- yttrium oxycarbonate [Cmcm]: DFT (r2SCAN) one-dimensional rms displacement of Y atoms at 298 K 0.068 Å, one-dimensional rms displacement of C atoms at 298 K 0.078 Å, one-dimensional rms displacement of O atoms at 298 K 0.091 Å
- Ag2CdSnSe3S [Cm]: hybrid DFT (HSE06) theoretical direct gap E_g^dir 0.82 eV, theoretical band gap including spin-orbit coupling 0.78 eV, theoretical direct gap E_g,dir with spin-orbit coupling included 0.78 eV
- RbBe2F5 [C2]: DFT (r2SCAN) C44 16.5 GPa, C55 20.7 GPa, C66 20.3 GPa, C15 6.0 GPa, C25 -15.3 GPa, C35 -0.9 GPa
- Ca2LaIr9 [R-3m]: DFT (r2SCAN) ħω_p 2.74 eV, RMS Fermi velocity 2.35 ×10⁵ m/s, bulk resistivity × electron mean free path 17.5 ×10⁻¹⁶ Ω m², ω_p,min 2.31 eV, largest intraband plasma frequency 2.94 eV, best-axis ρλ 16.1 ×10⁻¹⁶ Ω m²
- RbTl2NbO4 [Pmn2_1]: r²SCAN+rVV10 volume per atom 21.8 Å^3/atom
- stannite Cu2CdSiTe4 [I-42m], Mo substituting for Cu, 1 out of 8: hybrid DFT (HSE06) theoretical maximum gap around the Fermi energy 0.325 eV, theoretical gap between the highest occupied and lowest unoccupied levels 0.141 eV, maximum spin magnetic moment on a single atom 1.889 Bohr magnetons
- TiSnS4 [P-4m2]: GW (G0W0 from PBEsol) theoretical lowest direct bandgap 1.448 eV
- Fm-3m Au (100) contact on R-3 Y6WO12 (11-20), fit 2: r²SCAN+rVV10 with HSE06 band edges (remark: this method failed a lab check: a barrier's change between two metals on one substrate) Schottky barrier Φ_n 2.44 eV, Schottky barrier Φ_p 1.98 eV
- Cd5SSe3Te [R3m], (11-20) surface, 8.6 Å slab: hybrid DFT (HSE06) theoretical lowest direct bandgap 2.164 eV
- cubic yttria [Ia-3], Ba substituting for Y, 8a site at (0, 0, 0): hybrid DFT (HSE06) (remark: further charges may be stable) full width at half maximum of the emission band at 300 K for electron capture at charge 0 0.72 eV
- Cu5Si2S7 [P1], Ga substituting for Si, 1 out of 4: DFT (r2SCAN) electronic DOS in a window of about ±0.4 eV centered on the Fermi energy 0.465 states/eV per atom
- K2Ag2Cd2Se3S [P1]: DFT (r2SCAN) theoretical electronic band gap 2.09 eV
- Rb2K2ZrPo4 [P212121]: r²SCAN+rVV10 formation energy -1.03 eV atom⁻¹
- Be2Zn3Te5 [R3m]: DFT (r2SCAN) ρ 5.396 g/cm3, mean nearest-neighbor separation 2.537 Å, cell parameter a 4.198 Å, c-axis lattice parameter 51.55 Å, average Te-site bond length (4 nearest neighbors) 2.574 Å
- Fe3TeO8 [P2]: r²SCAN+U rigidity modulus 78.2 GPa, elastic modulus 206 GPa, Poisson ratio (ν) 0.32, ρ 5.62 g/cm3, hydrostatic bulk modulus 191 GPa, elastic anisotropy (universal index) 0.82
- C6H15Cl3N3Sc [P2_1/m]: r²SCAN+rVV10 shifted to the HSE06 gap photon energy hν at the 1 per micron onset of direct absorption 6.09 eV, theoretical excess of the optical onset over the energy gap 0.07 eV, photon energy hν at the 10 per micron onset of direct absorption 6.34 eV, α_direct at λ = 589 nm 0.00 per μm, theoretical maximum power conversion efficiency of a 0.5 μm thick solar cell from direct absorption 0.0 %